[r²SCAN] orthorhombic LiLaO₂ (space group Cmcm): volume of the conventional unit cell = 224.5 Å³, number of formula units Z = 4
[r²SCAN] rhombohedral Ga₅P₃As₂ (space group R3m): cell volume (hexagonal axes) = 636.2 Å³, number of formula units Z = 3
[r2SCAN+U] Pb2Mn7O9 (space group Immm): conventional cell volume (36 atoms) = 462.6 Å³
[GGA-PBE] rhombohedral LiAg₂In₂ (space group R3̄m): cell volume (hexagonal axes) = 303.8 Å³, number of atoms in the cell = 15, volume per atom = 20.25 Å³
[optB88-vdW] monoclinic HfPtSe₂Te₂ (space group Pm): cell volume = 162.0 Å³, number of formula units Z = 1
[DFT-LDA] rhombohedral In₄AsSb₃ (space group R3m): volume of the conventional unit cell (hexagonal axes) = 772.6 Å³, number of atoms in the cell = 24, volume per atom = 32.19 Å³
[r²SCAN] orthorhombic LiBaAlTe₃ (space group Cmcm): volume of the conventional unit cell (24 atoms) = 764.4 Å³
[GGA-PBE] rocksalt tantalum monocarbide (space group Fm3̄m): volume of the unit cell (8 atoms) = 89.83 Å³
[GGA-PBEsol] rhombohedral Ca₄HgSn₂ (space group R3̄m): unit cell volume (hexagonal axes, 21 atoms) = 637.4 Å³
[r²SCAN] hexagonal HfWN₂ (space group P6̄m2): cell volume V = 43.29 Å³, number of atoms in the cell = 4
[HSEsol] 2H delafossite cuprous aluminate: cell volume (8 atoms) = 77.84 Å³, volume per atom = 9.730 Å³
[r2SCAN+rVV10] monoclinic SnMoS₄ (space group P2/m): unit cell volume (Z = 1) = 125.3 Å³, volume per atom = 20.88 Å³
[r²SCAN] triclinic KNaB₁₂H₁₂ (space group P1): unit cell volume (52 atoms) = 523.6 Å³
[r2SCAN+rVV10] triclinic C₅H₁₆CdCl₂O₉P₂ (space group P1̄): volume of the unit cell = 714.0 Å³, number of formula units Z = 2
[r²SCAN] hexagonal ReTc₃ (space group P6₃/mmc): volume of the conventional unit cell (Z = 2) = 114.6 Å³
[vdW-DF3-opt2] orthorhombic tridymite (SiO2) (space group C2221): cell volume V = 346.8 Å³, number of atoms in the cell = 24